Calculated properties

r2SCAN meta-GGA run on Ti3CS [#63] finished: N_3d(E_F) of Ti in states/(eV·Ti atom) = 0.62, N_2p(E_F) of C in states/(eV·C atom) = 0.071, N_3p(E_F) of S in states/(eV·S atom) = 0.065
r2SCAN meta-GGA run on RhFeYGe2 [#119] finished: N_4d(E_F) of Y in states/(eV·Y atom) = 0.29, N_3d(E_F) of Fe in states/(eV·Fe atom) = 0.69, N_4d(E_F) of Rh in states/(eV·Rh atom) = 0.42, N_4s(E_F) of Ge in states/(eV·Ge atom) = 0.016, N_4p(E_F) of Ge in states/(eV·Ge atom) = 0.13
r2SCAN meta-GGA run on Ba2In3Ga4Sn [P-4m2] finished: N_5p(E_F) of Sn in states/(eV·Sn atom) = 0.23
r2SCAN meta-GGA run on PtMg2SrSi [#107] finished: N_4d(E_F) of Sr in states/(eV·Sr atom) = 0.40, N_5d(E_F) of Pt in states/(eV·Pt atom) = 0.19, N_3p(E_F) of Si in states/(eV·Si atom) = 0.59
r2SCAN meta-GGA run on Ag3PtPd3 [#148] finished: N_4d(E_F) of Pd in states/(eV·Pd atom) = 0.97, N_5d(E_F) of Pt in states/(eV·Pt atom) = 1.13, N_4d(E_F) of Ag in states/(eV·Ag atom) = 0.081
r2SCAN meta-GGA run on Fe2La3Si4 [#12] finished: N_5d(E_F) of La in states/(eV·La atom) = 0.53, N_4f(E_F) of La in states/(eV·La atom) = 0.065, N_3d(E_F) of Fe in states/(eV·Fe atom) = 0.53, N_3p(E_F) of Si in states/(eV·Si atom) = 0.16
r2SCAN meta-GGA run on GaRhNb6 [#200] finished: N_4d(E_F) of Nb in states/(eV·Nb atom) = 1.17, N_4d(E_F) of Rh in states/(eV·Rh atom) = 0.62, N_4s(E_F) of Ga in states/(eV·Ga atom) = 0.044, N_4p(E_F) of Ga in states/(eV·Ga atom) = 0.20
r2SCAN meta-GGA run on Gd2CCl [#166] finished: N_5d(E_F) of Gd in states/(eV·Gd atom) = 0.42, N_4f(E_F) of Gd in states/(eV·Gd atom) = 0.019, N_2p(E_F) of C in states/(eV·C atom) = 0.035, N_3p(E_F) of Cl in states/(eV·Cl atom) = 0.018
r2SCAN meta-GGA run on Ga6PtRhBa2 [#166] finished: N_5d(E_F) of Ba in states/(eV·Ba atom) = 0.26, N_4d(E_F) of Rh in states/(eV·Rh atom) = 0.53, N_5d(E_F) of Pt in states/(eV·Pt atom) = 0.18, N_4s(E_F) of Ga in states/(eV·Ga atom) = 0.029, N_4p(E_F) of Ga in states/(eV·Ga atom) = 0.34
r2SCAN meta-GGA run on Cu2Si [#189] finished: N_3d(E_F) of Cu in states/(eV·Cu atom) = 0.087, N_3p(E_F) of Si in states/(eV·Si atom) = 0.29
r2SCAN meta-GGA run on Ir3Mg2Si [#166] finished: N_5d(E_F) of Ir in states/(eV·Ir atom) = 1.06, N_3p(E_F) of Si in states/(eV·Si atom) = 0.27
r2SCAN meta-GGA run on GaRh4Y5 [#123] finished: N_4d(E_F) of Y in states/(eV·Y atom) = 0.35, N_4d(E_F) of Rh in states/(eV·Rh atom) = 0.41, N_4s(E_F) of Ga in states/(eV·Ga atom) = 0.037, N_4p(E_F) of Ga in states/(eV·Ga atom) = 0.40
r2SCAN meta-GGA run on TbPtSi [Pnma] finished: N_5d(E_F) of Tb in states/(eV·Tb atom) = 0.49, N_5d(E_F) of Pt in states/(eV·Pt atom) = 0.25, N_3p(E_F) of Si in states/(eV·Si atom) = 0.38
r2SCAN meta-GGA run on PtCu [P-6m2] finished: N_5d(E_F) of Pt in states/(eV·Pt atom) = 0.48, N_3d(E_F) of Cu in states/(eV·Cu atom) = 0.11
r²SCAN+rVV10 run on PtBa4SeBr2 [#10] finished: N_5d(E_F) of Ba in states/(eV·Ba atom) = 0.59, N_5d(E_F) of Pt in states/(eV·Pt atom) = 0.052, N_4p(E_F) of Se in states/(eV·Se atom) = 0.041, N_4p(E_F) of Br in states/(eV·Br atom) = 0.034
r2SCAN meta-GGA run on Co2Ge [#129] finished: N_3d(E_F) of Co in states/(eV·Co atom) = 0.85, N_4s(E_F) of Ge in states/(eV·Ge atom) = 0.042, N_4p(E_F) of Ge in states/(eV·Ge atom) = 0.27
r2SCAN meta-GGA run on GaRu2Ca2 [#71] finished: N_3d(E_F) of Ca in states/(eV·Ca atom) = 0.17, N_4d(E_F) of Ru in states/(eV·Ru atom) = 0.48, N_4s(E_F) of Ga in states/(eV·Ga atom) = 0.047, N_4p(E_F) of Ga in states/(eV·Ga atom) = 0.25
r2SCAN meta-GGA run on Sr3In2Sn2 [C2/m] finished: N_4d(E_F) of Sr in states/(eV·Sr atom) = 0.31, N_5s(E_F) of In in states/(eV·In atom) = 0.024, N_5p(E_F) of In in states/(eV·In atom) = 0.34, N_5s(E_F) of Sn in states/(eV·Sn atom) = 0.019, N_5p(E_F) of Sn in states/(eV·Sn atom) = 0.31
r2SCAN meta-GGA run on ScHf2TiP4 [P2/m] finished: N_3d(E_F) of Sc in states/(eV·Sc atom) = 0.31, N_5d(E_F) of Hf in states/(eV·Hf atom) = 0.43, N_3d(E_F) of Ti in states/(eV·Ti atom) = 1.16, N_3p(E_F) of P in states/(eV·P atom) = 0.093
r2SCAN meta-GGA run on PtGe2 [#14] finished: N_5d(E_F) of Pt in states/(eV·Pt atom) = 0.14, N_4s(E_F) of Ge in states/(eV·Ge atom) = 0.039, N_4p(E_F) of Ge in states/(eV·Ge atom) = 0.45
r2SCAN meta-GGA run on eta-Ta2N3 finished: N_5d(E_F) of Ta in states/(eV·Ta atom) = 0.42, N_2p(E_F) of N in states/(eV·N atom) = 0.12
r2SCAN meta-GGA run on Ti3Al5 [P4/mmm] finished: N_3d(E_F) of Ti in states/(eV·Ti atom) = 1.26, N_3p(E_F) of Al in states/(eV·Al atom) = 0.14
r2SCAN meta-GGA run on In15Co2Eu3 [#127] finished: N_5d(E_F) of Eu in states/(eV·Eu atom) = 0.34, N_4f(E_F) of Eu in states/(eV·Eu atom) = 0.37, N_3d(E_F) of Co in states/(eV·Co atom) = 0.98, N_5s(E_F) of In in states/(eV·In atom) = 0.069, N_5p(E_F) of In in states/(eV·In atom) = 0.22
r2SCAN meta-GGA run on Hf2TiPtN [P4/mmm] finished: N_5d(E_F) of Hf in states/(eV·Hf atom) = 0.37, N_3d(E_F) of Ti in states/(eV·Ti atom) = 1.05, N_5d(E_F) of Pt in states/(eV·Pt atom) = 0.19, N_2p(E_F) of N in states/(eV·N atom) = 0.033
r2SCAN meta-GGA run on Ir9Ta2Hf [#123] finished: N_5d(E_F) of Hf in states/(eV·Hf atom) = 0.12, N_5d(E_F) of Ta in states/(eV·Ta atom) = 0.15, N_5d(E_F) of Ir in states/(eV·Ir atom) = 0.41
r2SCAN meta-GGA run on Ga2InPd2 [#164] finished: N_4d(E_F) of Pd in states/(eV·Pd atom) = 0.17, N_5s(E_F) of In in states/(eV·In atom) = 0.076, N_5p(E_F) of In in states/(eV·In atom) = 0.25, N_4s(E_F) of Ga in states/(eV·Ga atom) = 0.088, N_4p(E_F) of Ga in states/(eV·Ga atom) = 0.23
r2SCAN meta-GGA run on Cr3Mo3Si2 [#155] finished: N_4d(E_F) of Mo in states/(eV·Mo atom) = 0.44, N_3d(E_F) of Cr in states/(eV·Cr atom) = 0.83, N_3p(E_F) of Si in states/(eV·Si atom) = 0.10
r2SCAN meta-GGA run on Al2ErGe2 [#164] finished: N_5d(E_F) of Er in states/(eV·Er atom) = 0.59, N_3p(E_F) of Al in states/(eV·Al atom) = 0.12, N_4s(E_F) of Ge in states/(eV·Ge atom) = 0.036, N_4p(E_F) of Ge in states/(eV·Ge atom) = 0.095
r2SCAN meta-GGA run on TiPt2Cu [Pmmn] finished: N_3d(E_F) of Ti in states/(eV·Ti atom) = 0.74, N_5d(E_F) of Pt in states/(eV·Pt atom) = 0.18, N_3d(E_F) of Cu in states/(eV·Cu atom) = 0.11
r2SCAN meta-GGA run on TiNiZnAl [F-43m] finished: N_3d(E_F) of Ti in states/(eV·Ti atom) = 0.90, N_3d(E_F) of Ni in states/(eV·Ni atom) = 0.48, N_3d(E_F) of Zn in states/(eV·Zn atom) = 0.009, N_3p(E_F) of Al in states/(eV·Al atom) = 0.18
r2SCAN meta-GGA run on Ga8Ag2Pd [#12] finished: N_4d(E_F) of Pd in states/(eV·Pd atom) = 0.20, N_4d(E_F) of Ag in states/(eV·Ag atom) = 0.073, N_4s(E_F) of Ga in states/(eV·Ga atom) = 0.11, N_4p(E_F) of Ga in states/(eV·Ga atom) = 0.26
r2SCAN meta-GGA run on Ni2Pt [C2/m] finished: N_3d(E_F) of Ni in states/(eV·Ni atom) = 1.34, N_5d(E_F) of Pt in states/(eV·Pt atom) = 0.52